Calculated properties

Calculations on Zn₃GaO₄ (space group I4̄2m, tetragonal) with DFT-r2SCAN yield a total spin moment of 0.00 μB/formula unit.
Calculations on bismuth selenoiodide (BiSeI) (space group P2₁/m, monoclinic) with r²SCAN+rVV10 yield a total spin moment of 0.00 μB/formula unit.
Calculations on Ni₄PtGa (space group Imma, orthorhombic) with DFT-r2SCAN yield a total spin moment of 2.34 μB/formula unit.
With DFT-HSE06, we obtain for Ca₂Ga₂GeO₇ (space group P2₁, monoclinic) a total spin moment of 0.00 μB/formula unit.
Calculations on YFeNi₄Se₈ (space group F4̄3m, cubic) with DFT-PBEsol yield a total spin moment of 0.05 μB/formula unit.
Calculations on B2 MnNi (space group Pm3̄m, cubic) with PW91 (remark: not the ground state) yield a total spin moment of 0.00 μB/formula unit.
With DFT-PBEsol, we obtain for Co₃GaIn₃ (space group R3̄m, rhombohedral) (remark: another spin order may be lower) a total spin moment of 1.14 μB/formula unit.
Calculations on TlLaF₆ (space group C2/m, monoclinic) with DFT-r2SCAN yield a total spin moment of 0.00 μB/formula unit.